DFT results

Compound & Symmetry & Theory & Result \\
\hline
CsTlIn$_2$I$_4$ & P2/m, no. 10 & BLYP & cell volume V (Z = 1) 426.5 Å³ \\
Fe$_2$NiAl & F$\bar{4}$3m, no. 216 & PBE & cell volume V (Z = 4) 188.8 Å³; volume per atom 11.80 Å³ \\
Zr3HfO8 & P-4m2 & PBEsol & cell volume V 132.2 Å³; number of atoms in the cell 12 \\
L12 TaIr$_3$ & Pm$\bar{3}$m, no. 221 & PBE & cell volume V (Z = 1) 60.43 Å³ \\
MnPt$_{12}$Zn$_3$ & P4/mmm, no. 123 & r²SCAN & cell volume V 237.0 Å³; number of atoms in the cell 16 \\
SrPtAuZn & R3m, no. 160 & MACE-MPA-0 (machine-learned potential) & cell volume V (hexagonal axes) 277.8 Å³; number of formula units Z 3 \\
TaV2Pt8 & C2/m & r²SCAN & cell volume V 331.5 Å³; number of atoms in the cell 22 \\
Ge$_3$Sn$_2$S$_5$Se$_5$ & P3m1, no. 156 & HSE06+D3(BJ) & cell volume V 319.7 Å³; number of atoms in the cell 15 \\
3R-CuAlO$_2$ & - & vdW-DF-cx & cell volume V (hexagonal axes, Z = 3) 120.0 Å³ \\
CsNCO & R3m, no. 160 & HSE06 & cell volume V (hexagonal axes, 12 atoms) 331.6 Å³ \\
Ba$_3$Pu$_2$MoO$_9$ & Pc, no. 7 & r2SCAN+U & cell volume V (30 atoms) 475.8 Å³; volume per atom 15.86 Å³ \\
TiWSi2 & Pmn21 & rSCAN & cell volume V (8 atoms) 115.6 Å³; volume per atom 14.45 Å³ \\